IrAuS₄ [P2/m], +0.75% biaxial strain in the (001) plane | HSE06 | me*: 0.49 m_e
K2NaBrF2 [P4/mmm] | r²SCAN | me*: 0.46 m_e
Ba2SnI6 [C2/m] | rVV10 | me*: 0.69 m_e
Rb₄IrO₄ [C2/m] | r²SCAN | me*: 11.00 m_e
TlPbSbBr₆ [P3̄1c] | r2SCAN+rVV10 | me*: 0.60 m_e
Ba₂CdB₂O₆ [R3̄m] | r2SCAN+rVV10 | me*: 0.43 m_e
RbYbCoO3 [Cmcm] | r2SCAN+U | me*: 46.00 m_e
RbTaBr6 [R-3m], on the lattice of RbTaCl6 | r²SCAN | me*: 0.94 m_e
Cs₂LiCaBr₅ [Cmc2₁] | r2SCAN+rVV10 | me*: 0.86 m_e
Cs₂K₂HgBi₂ [R3̄m] | r2SCAN+rVV10 | me*: 0.27 m_e
CaYCuS₃ [Cmcm] | r²SCAN | me*: 0.75 m_e
Sr₃NiTa₂O₉ [P3̄m1] | r2SCAN+U | me*: 1.00 m_e